Computed values

Formula  Symmetry  Theory  Result
Pd2PtAu2  C2/m  DFT-r2SCAN  unit-cell volume 161.6 Å³; number of formula units Z 2; volume per atom 16.16 Å³
In2TeSe  P63mc  DFT (LDA)  unit-cell volume 245.2 Å³; number of formula units Z 2; volume per atom 30.65 Å³
Dy$_3$Hg$_3$Sn$_2$  #63  DFT-r2SCAN  unit-cell volume 796.5 Å³; number of atoms in the cell 32
K$_3$Fe$_4$Au$_3$O$_6$  #5  DFT-r2SCAN  unit-cell volume 549.8 Å³; number of atoms in the cell 32; volume per atom 17.18 Å³
Pb(OH)Cl  #62  DFT-r2SCAN  unit-cell volume 281.8 Å³; number of formula units Z 4
Mg$_3$STe$_2$  #44  PET-OMat-S (machine-learned potential)  unit-cell volume 362.3 Å³; number of formula units Z 2; volume per atom 30.19 Å³
TiNiGe$_2$  #129  MACE-MPA-0 (machine-learned potential)  unit-cell volume 119.0 Å³; number of formula units Z 2; volume per atom 14.88 Å³
C15 MgZn2  Fd-3m  RPBE  unit-cell volume 407.0 Å³; number of atoms in the cell 24
NiCu  #12  EAM (force field)  unit-cell volume 90.68 Å³; number of formula units Z 4; volume per atom 11.33 Å³
NiTe$_2$  #205  DFT-r2SCAN  unit-cell volume (12 atoms) 270.7 Å³
rhombohedral Bi  R-3m  MACE-MPA-0 (machine-learned potential)  unit-cell volume (hexagonal axes) 221.8 Å³; number of atoms in the cell 6
YPO$_4$  #63  DFT-r2SCAN  unit-cell volume (Z = 4) 290.4 Å³
CsCl-type RhMn  -  SevenNet-l3i5 (machine-learned potential)  unit-cell volume (Z = 1) 28.10 Å³
HfSiO$_4$  #115  DFT-PBEsol  unit-cell volume (6 atoms) 59.15 Å³
Zr$_4$GaAl$_3$  #47  DFT-r2SCAN  unit-cell volume 152.6 Å³; number of formula units Z 1; volume per atom 19.07 Å³
MgAg$_4$Sn  #12  DFT-r2SCAN  unit-cell volume 222.5 Å³; number of formula units Z 2; volume per atom 18.54 Å³
LaWN$_3$  #26  WC  unit-cell volume (10 atoms) 128.5 Å³
NiGeIrO$_6$  #149  r2SCAN+U  unit-cell volume 92.70 Å³; number of atoms in the cell 9; volume per atom 10.30 Å³
Na$_2$HfAs$_2$  #164  PET-OMat-S (machine-learned potential)  unit-cell volume (5 atoms) 117.2 Å³
NbTiN$_2$  #156  PET-OMat-S (machine-learned potential)  unit-cell volume (Z = 1) 51.31 Å³
LaAlWO$_6$  #149  r2SCAN+D3(BJ)  unit-cell volume (9 atoms) 114.2 Å³
ScZn4Al  F-43m  OFR2  unit-cell volume 374.5 Å³; number of atoms in the cell 24; volume per atom 15.61 Å³
Zr$_6$InGa$_2$N$_3$  #12  r2SCAN+rVV10  unit-cell volume (24 atoms) 394.4 Å³
MgHgO$_2$  #15  DFT-HSE06  unit-cell volume 209.8 Å³; number of atoms in the cell 16